Computed values

Task: estimate the r2SCAN+U result for the (11-1) surface of CaFe2Si4O12 (space group C2) (ending in 0.5 Ca (out of CaO) over O and, on the other side, ending in Ca0.5O (out of CaO) over Si).
Answer: mean surface energy 1.18 J/m², filled surface states above valence top 0.62 eV, empty surface states below conduction bottom 0.43 eV and mean tensile surface stress averaged over directions -0.6 N/m

Task: estimate the r²SCAN result for a (011̄2)-oriented Pd₃Se₂ surface (space group #155) (half a layer of Pd termination above Pd and 2 Se).
Answer: mean surface energy 0.75 J/m² and mean tensile surface stress averaged over directions 0.7 N/m

Q: What does r²SCAN give for a (001)-oriented tetragonal Sr₂CoOsO₆ surface (CoOsO₄ termination above Sr₂O₂ and, on the other side, Sr₂O₂ termination above CoOsO₄)?
A: The mean surface energy is 1.23 J/m² and the mean tensile surface stress averaged over directions is 1.9 N/m.

Task: estimate the r²SCAN result for a (001)-oriented La₂Rh₂Ga surface (space group #64) (Ga termination above La and, on the other side, La termination above 2 Rh).
Answer: mean surface energy 1.24 J/m² and mean tensile surface stress averaged over directions 2.0 N/m

Task: estimate the r2SCAN+rVV10 result for a (110)-oriented Ag₂In₂Te₃S surface (space group #5) (Ag termination above Te and, on the other side, Te termination above In).
Answer: mean surface energy 0.40 J/m² and mean tensile surface stress averaged over directions 0.4 N/m

Task: estimate the r2SCAN+rVV10 result for the (130) surface of Ba3Sb4 (space group Fdd2) (ending in half a plane of Sb over half a plane of Sb, 2.5 Ba (out of 3 Ba) and Sb and, on the other side, ending in 0.5 Ba (out of 3 Ba) over half a plane of Sb, half a plane of Sb and Sb).
Answer: mean surface energy 0.56 J/m², filled surface states above valence top 0.21 eV, empty surface states below conduction bottom 0.21 eV and mean tensile surface stress averaged over directions 0.4 N/m

Q: What does r²SCAN give for the (0001) surface of Ti2Co3Si (space group P63/mmc) (ending in Ti over Si and, on the other side, ending in 3 Co over Ti)?
A: The mean surface energy is 2.39 J/m² and the mean tensile surface stress averaged over directions is 2.2 N/m.

Q: What does r2SCAN+rVV10 give for a (001)-oriented BiInSe₂ surface (space group #12) (BiSe termination above In and, on the other side, Se termination above In)?
A: The mean surface energy is 0.42 J/m² and the mean tensile surface stress averaged over directions is 0.6 N/m.

Q: What does r²SCAN give for a (101̄1)-oriented Ga₂Hf₅N₃ surface (space group #166) (Ga termination above Hf, Hf, N, N and Hf and, on the other side, Hf termination above N, Ga, Hf and Hf)?
A: The mean surface energy is 1.93 J/m² and the mean tensile surface stress averaged over directions is 2.3 N/m.

Task: estimate the r²SCAN result for a (001)-oriented Nd₅Ga₃ surface (space group #140) (Ga termination above 2 Nd and, on the other side, 2 Nd termination above NdGa₂).
Answer: mean surface energy 0.92 J/m² and mean tensile surface stress averaged over directions 0.0 N/m

Q: What does r²SCAN give for a (101)-oriented Nb₂RuPtSn₂ surface (space group #122) (half a layer of Pt termination above NbSn and Pt and, on the other side, half a layer of Pt termination above NbSn and Ru)?
A: The mean surface energy is 2.19 J/m² and the mean tensile surface stress averaged over directions is 1.8 N/m.

Task: estimate the r²SCAN result for a (0001)-oriented FeNb₄S₈ surface (space group #194) (Fe termination above 4 S and, on the other side, 4 S termination above 4 Nb).
Answer: mean surface energy 0.52 J/m² and mean tensile surface stress averaged over directions -0.1 N/m

Task: estimate the r²SCAN result for a (001)-oriented Sc₂PdAg surface (space group #123) (Ag termination above Sc and, on the other side, Sc termination above Pd).
Answer: mean surface energy 1.33 J/m² and mean tensile surface stress averaged over directions 1.6 N/m

Task: estimate the r²SCAN result for a (001)-oriented Ca₂Pd₂Sb surface (space group #15) (half a layer of Sb termination above Ca).
Answer: mean surface energy 0.98 J/m² and mean tensile surface stress averaged over directions 1.0 N/m

Task: estimate the r2SCAN+rVV10 result for a (001)-oriented bismuth diselenide surface (space group #12) (Se termination above Bi).
Answer: mean surface energy 0.26 J/m² and mean tensile surface stress averaged over directions 0.4 N/m

Task: estimate the r²SCAN result for a (001)-oriented Hf₂NiAl₈ surface (space group #123) (2 Al termination above Ni and, on the other side, HfAl termination above 2 Al and HfAl).
Answer: mean surface energy 1.61 J/m² and mean tensile surface stress averaged over directions 2.6 N/m